formula; space group; system; functional; remark; E_f [eV/atom]
TaPdPtNi; P4/mmm; 2 + 2 superlattice; SevenNet-0 (machine-learned potential); -; -0.5
Au3Cu3Hf3Ti2Zr; Cmm2, no. 35; -; vdW-DF-cx; doubtful: it includes the strain energy of another functional's geometry; -0.3
Cl2CrFGa; P4/mmm, no. 123; -; r2SCAN+U; -; -1.5
CN2NbW2; Imm2, no. 44; -; DFT-LDA; doubtful: it includes the strain energy of another functional's geometry; -0.6
Ag4Ga; Fdd2, no. 43; -; r2SCAN meta-GGA; -; 0.0
Ca2STe4Zn3; R3m, no. 160; -; HSE06 hybrid DFT; doubtful: it includes the strain energy of another functional's geometry; -1.1
Bi2Rh3Sn; Cmcm, no. 63; -; r2SCAN meta-GGA; -; -0.3
C6H2Cl2Te4; P2_1/c, no. 14; -; r2SCAN+D3(BJ); doubtful: it includes the strain energy of another functional's geometry; 0.3
AlIr2O6; P2_1/c, no. 14; -; r2SCAN meta-GGA; -; -1.6
Au2Pd6Zn; C2/m, no. 12; -; r2SCAN meta-GGA; -; -0.2
AlCu2PdSe4; I-42m, no. 121; -; r2SCAN meta-GGA; -; -0.4
Ti2FeGa; P4/mmm; -; r2SCAN meta-GGA; -; -0.4